r2SCAN meta-GGA run on LiV₂ReO₉ (P3m1) finished: volume of the conventional unit cell = 250.0 Å³, number of atoms in the cell = 13
PET-OMAD-S (machine-learned potential) run on wurtzite-derived ZnSiN₂ finished: unit-cell volume (Z = 4) = 164.3 Å³
r2SCAN meta-GGA run on Mn3Pt (P-4m2) finished: unit-cell volume = 58.28 Å³, number of formula units Z = 1
r2SCAN meta-GGA run on PbEuZr₂O₆ (Imm2) finished: unit cell volume (20 atoms) = 279.4 Å³
r2SCAN meta-GGA run on Y₂Pd₂In (P4/mbm) finished: volume of the conventional unit cell (10 atoms) = 219.9 Å³
r2SCAN meta-GGA run on Sr₂BeSi₂O₇ (P4₂/mnm) finished: volume of the conventional unit cell = 604.8 Å³, number of formula units Z = 4
PET-MAD-S 1.6 (machine-learned potential) run on BaCaN₄ (C2) finished: conventional cell volume = 186.8 Å³, number of formula units Z = 2, volume per atom = 15.56 Å³
EAM (force field) run on Ag8Al (I4/mmm) finished: unit cell volume (18 atoms) = 305.8 Å³, volume per atom = 16.99 Å³
r2SCAN meta-GGA run on Ba₃W₂O₉ (R3̄m) finished: conventional cell volume (hexagonal axes) = 596.8 Å³, number of atoms in the cell = 42
DFT (PBEsol) run on FrCuO (Cmcm) finished: unit cell volume (Z = 4) = 315.2 Å³
PET-OMat-S (machine-learned potential) run on ZrNi2As2 (I4/mmm) finished: cell volume V (Z = 2) = 150.6 Å³
r2SCAN meta-GGA run on AgCuSn (F4̄3m) finished: unit cell volume (12 atoms) = 229.6 Å³